DFT results

At the DFT (r2SCAN) level, HfTiSbAs (space group P63mc) shows a nearest-neighbour bond length d(Ti–As) of 2.56 Å, a nearest-neighbour bond length d(Hf–As) of 2.65 Å and a nearest-neighbour bond length d(Ti–Sb) of 2.83 Å.

According to DFT (r2SCAN), Ag4Zn2Al5 (space group C2/m) has a nearest-neighbour bond length d(Ag–Al) of 2.64 Å and a nearest-neighbour bond length d(Zn–Al) of 2.69 Å.

At the r2SCAN+rVV10 level, Te3Y2Yb (space group P-3m1) shows a nearest-neighbour bond length d(Y–Te) of 3.04 Å and a nearest-neighbour bond length d(Yb–Te) of 3.09 Å.

According to DFT (r2SCAN), B4NiTb (space group I4/mmm) has a dNN(B–B) of 1.68 Å, a nearest-neighbour bond length d(Ni–B) of 2.07 Å and a nearest-neighbour bond length d(Tb–B) of 2.76 Å.

According to r2SCAN+rVV10, Ba2InPt (space group Cm) has a nearest-neighbour bond length d(Pt–In) of 2.74 Å and a nearest-neighbour bond length d(Ba–Pt) of 3.26 Å.

At the r2SCAN+rVV10 level, C6H10N4O4 (space group P-1) shows a nearest-neighbour bond length d(H–O) of 0.97 Å, a nearest-neighbour bond length d(H–N) of 1.01 Å, a nearest-neighbour bond length d(C–H) of 1.08 Å, a nearest-neighbour bond length d(C–O) of 1.22 Å, a nearest-neighbour bond length d(O–N) of 1.27 Å and a nearest-neighbour bond length d(C–N) of 1.30 Å.

At the r2SCAN+U level, Fe3NbNi2O24P6 (space group R3) shows a nearest-neighbour bond length d(P–O) of 1.50 Å, a nearest-neighbour bond length d(Fe–O) of 1.91 Å, a nearest-neighbour bond length d(Nb–O) of 1.91 Å and a nearest-neighbour bond length d(Ni–O) of 2.08 Å.

According to DFT (r2SCAN), Cu3RuY4 (space group P4/mmm) has a nearest-neighbour bond length d(Y–Ru) of 2.94 Å and a nearest-neighbour bond length d(Y–Cu) of 2.98 Å.

At the DFT (r2SCAN) level, AmB2Ba2O6 (space group C2/m) shows a nearest-neighbour bond length d(B–O) of 1.38 Å, a nearest-neighbour bond length d(Am–O) of 2.47 Å and a nearest-neighbour bond length d(Ba–O) of 2.80 Å.

According to DFT (r2SCAN), HfFeAs (space group Pnma) has a nearest-neighbour bond length d(Fe–As) of 2.47 Å and a nearest-neighbour bond length d(Hf–As) of 2.70 Å.

According to r2SCAN+U, MoO6TiZr (space group Pc) has a nearest-neighbour bond length d(Ti–O) of 1.92 Å, a nearest-neighbour bond length d(Mo–O) of 2.01 Å and a nearest-neighbour bond length d(Zr–O) of 2.07 Å.

According to r2SCAN+rVV10, Ag2LaSe4Sn (space group P2/m) has a nearest-neighbour bond length d(Ag–Se) of 2.83 Å, a nearest-neighbour bond length d(Sn–Se) of 2.86 Å and a nearest-neighbour bond length d(La–Se) of 2.97 Å.

According to DFT (r2SCAN), Nb2Ta3Ti (space group Cmmm) has a nearest-neighbour bond length d(Ta–Nb) of 2.85 Å and a nearest-neighbour bond length d(Ti–Ta) of 2.85 Å.

According to DFT (r2SCAN), BaO6RhSr2 (space group P2_1/c) has a nearest-neighbour bond length d(Rh–O) of 1.92 Å, a nearest-neighbour bond length d(Sr–O) of 2.47 Å and a nearest-neighbour bond length d(Ba–O) of 2.52 Å.

At the DFT (r2SCAN) level, Ge2Sc5Sn2 (space group Cmce) shows a nearest-neighbour bond length d(Sc–Ge) of 2.74 Å and a nearest-neighbour bond length d(Sc–Sn) of 2.92 Å.

At the DFT (r2SCAN) level, AsCuSe3Sr (space group P2_1/m) shows a nearest-neighbour bond length d(Cu–Se) of 2.48 Å, a nearest-neighbour bond length d(As–Se) of 2.59 Å and a nearest-neighbour bond length d(Sr–Se) of 3.09 Å.

At the r2SCAN+rVV10 level, Sb3Y5 (space group P6_3/mcm) shows a nearest-neighbour bond length d(Y–Sb) of 3.04 Å and a dNN(Y–Y) of 3.15 Å.

According to DFT (r2SCAN), Au2GdGe2Sc (space group P3m1) has a nearest-neighbour bond length d(Au–Ge) of 2.57 Å, a nearest-neighbour bond length d(Sc–Au) of 2.86 Å and a nearest-neighbour bond length d(Gd–Ge) of 2.97 Å.

At the DFT (r2SCAN) level, Ga2PtTi3 (space group P4/mmm) shows a nearest-neighbour bond length d(Ti–Pt) of 2.77 Å and a nearest-neighbour bond length d(Ti–Ga) of 2.80 Å.

At the r2SCAN+rVV10 level, AlCaCl6Na (space group P312) shows a nearest-neighbour bond length d(Al–Cl) of 2.34 Å, a nearest-neighbour bond length d(Ca–Cl) of 2.70 Å and a nearest-neighbour bond length d(Na–Cl) of 2.83 Å.

According to DFT (r2SCAN), Rh4SnY3 (space group R-3m) has a nearest-neighbour bond length d(Y–Rh) of 2.81 Å and a nearest-neighbour bond length d(Rh–Sn) of 2.86 Å.

At the r2SCAN+rVV10 level, Br4Gd3NpO4 (space group Amm2) shows a nearest-neighbour bond length d(Gd–O) of 2.26 Å, a nearest-neighbour bond length d(Np–O) of 2.33 Å and a nearest-neighbour bond length d(Gd–Br) of 3.16 Å.

At the r2SCAN+rVV10 level, CsAgHgS2 (space group Cmme) shows a nearest-neighbour bond length d(Ag–S) of 2.36 Å, a nearest-neighbour bond length d(Hg–S) of 2.62 Å and a nearest-neighbour bond length d(Cs–S) of 3.54 Å.

At the r2SCAN+rVV10 level, Ba2OSe (space group Pmn2_1) shows a nearest-neighbour bond length d(Ba–O) of 2.53 Å and a nearest-neighbour bond length d(Ba–Se) of 3.21 Å.

At the r2SCAN+rVV10 level, BiBr6Li2Tl (space group R-3) shows a nearest-neighbour bond length d(Li–Br) of 2.71 Å, a nearest-neighbour bond length d(Bi–Br) of 2.86 Å and a nearest-neighbour bond length d(Tl–Br) of 3.28 Å.

At the DFT (r2SCAN) level, AgFeY3 (space group P2_1/m) shows a dNN(Fe–Fe) of 2.39 Å, a nearest-neighbour bond length d(Y–Fe) of 2.92 Å and a nearest-neighbour bond length d(Y–Ag) of 2.98 Å.

According to DFT (r2SCAN), GaRuY (space group Pnma) has a nearest-neighbour bond length d(Ru–Ga) of 2.55 Å and a nearest-neighbour bond length d(Y–Ru) of 2.91 Å.